Simulation summary

When In2Ga3N3As2 (space group Cm, #8) is calculated with DFT (PBEsol), the unit cell volume is 334.8 Å³ and the number of formula units Z is 2.